scheelite gadolinium tantalate was studied in r2SCAN, where its EFG tensor eigenvalue Vzz for Gd equals -4.28 ×10²¹ V/m², its gadolinium electric field gradient (EFG) asymmetry parameter equals 0.00, its modulus of the gadolinium nuclear quadrupole coupling e²Qq/h equals 131 MHz, its Gd NQR frequency ν_NQR (highest line) equals 65.7 MHz, its EFG tensor eigenvalue Vzz for Ta equals 20.1 ×10²¹ V/m² and its tantalum electric field gradient (EFG) asymmetry parameter equals 0.00. C12H16CoN6O2S2 [P-1] was studied in r2SCAN+rVV10, where its EFG tensor eigenvalue Vzz for Co equals -13.9 ×10²¹ V/m², its cobalt electric field gradient (EFG) asymmetry parameter equals 0.63, its modulus of the cobalt nuclear quadrupole coupling e²Qq/h equals 142 MHz, its Co NQR frequency ν_NQR (highest line) equals 29.1 MHz, its EFG tensor eigenvalue Vzz for O equals -14.1 ×10²¹ V/m² and its oxygen electric field gradient (EFG) asymmetry parameter equals 0.63. Ti6PdBi2 [P-62m] was studied in r2SCAN, where its EFG tensor eigenvalue Vzz for Pd equals 12.5 ×10²¹ V/m², its palladium electric field gradient (EFG) asymmetry parameter equals 0.06, its modulus of the palladium nuclear quadrupole coupling e²Qq/h equals 199 MHz, its Pd NQR frequency ν_NQR (highest line) equals 59.7 MHz, its EFG tensor eigenvalue Vzz for Bi equals 14.9 ×10²¹ V/m² and its bismuth electric field gradient (EFG) asymmetry parameter equals 0.15. PbBiFeTiO₆ [Imm2, #44] was studied in r2SCAN+U, where its EFG tensor eigenvalue Vzz for Pb equals 6.63 ×10²¹ V/m², its lead electric field gradient (EFG) asymmetry parameter equals 0.22, its EFG tensor eigenvalue Vzz for Bi equals -28.7 ×10²¹ V/m², its bismuth electric field gradient (EFG) asymmetry parameter equals 0.13, its modulus of the bismuth nuclear quadrupole coupling e²Qq/h equals 293 MHz and its Bi NQR frequency ν_NQR (highest line) equals 48.7 MHz. Sc₃CBi [Cmmm, #65] was studied in r2SCAN, where its EFG tensor eigenvalue Vzz for C equals -0.42 ×10²¹ V/m², its carbon electric field gradient (EFG) asymmetry parameter equals 0.35, its EFG tensor eigenvalue Vzz for Bi equals -5.87 ×10²¹ V/m², its bismuth electric field gradient (EFG) asymmetry parameter equals 0.09, its modulus of the bismuth nuclear quadrupole coupling e²Qq/h equals 59.9 MHz and its Bi NQR frequency ν_NQR (highest line) equals 9.97 MHz. AcBiOSe₂ [P4/nmm, #129] was studied in r2SCAN+rVV10, where its EFG tensor eigenvalue Vzz for O equals 0.85 ×10²¹ V/m², its oxygen electric field gradient (EFG) asymmetry parameter equals 0.00, its modulus of the oxygen nuclear quadrupole coupling e²Qq/h equals 0.527 MHz and its O NQR frequency ν_NQR (highest line) equals 0.158 MHz. Within r2SCAN+rVV10, AgGaCl₅ [C2/c, #15] is found to have an EFG tensor eigenvalue Vzz for Ag of -5.79 ×10²¹ V/m², a silver electric field gradient (EFG) asymmetry parameter of 0.21, an EFG tensor eigenvalue Vzz for Ga of -4.54 ×10²¹ V/m², a gallium electric field gradient (EFG) asymmetry parameter of 0.39, a modulus of the gallium nuclear quadrupole coupling e²Qq/h of 18.8 MHz and a Ga NQR frequency ν_NQR (highest line) of 9.62 MHz. Rb₂KTlCl₆ [P2₁/c, #14] was studied in r2SCAN+rVV10, where its EFG tensor eigenvalue Vzz for Rb equals -1.80 ×10²¹ V/m², its rubidium electric field gradient (EFG) asymmetry parameter equals 0.21, its modulus of the rubidium nuclear quadrupole coupling e²Qq/h equals 5.82 MHz, its Rb NQR frequency ν_NQR (highest line) equals 2.93 MHz, its EFG tensor eigenvalue Vzz for K equals 0.49 ×10²¹ V/m² and its potassium electric field gradient (EFG) asymmetry parameter equals 0.37.